Computed values

| Compound | Symmetry | Theory | Result |
|---|---|---|---|
| tetragonal RbAu4In2 | I4/mcm | r²SCAN | spectral width of the hyperbolic regime 0.00 eV; mean interband ε″ (800–2500 nm) 30 |
| hexagonal BaIr3Zn2 | P6/mmm | r²SCAN | magnitude of ms(Ir) with SOC 0.00 Bohr magnetons; total spin magnetization with SOC 0.00 μB per formula unit |